Calculated properties

Q: What does DFT (LDA) give for rutile-type IrO₂?
A: The conventional cell volume (6 atoms) is 61.75 Å³ and the volume per atom is 10.29 Å³.

Q: What does PBEsol+D3(BJ) give for orthorhombic Rb₂Li₂CaZnSe₄ in C222?
A: The conventional cell volume is 498.5 Å³ and the number of formula units Z is 2.

Task: estimate the DFT (LDA) result for tetragonal CrSn₂ in I4/mmm.
Answer: conventional cell volume (Z = 2) 105.9 Å³

Task: estimate the DFT (r2SCAN) result for triclinic Ga₃BN₂As₂ in P1.
Answer: conventional cell volume (Z = 1) 117.1 Å³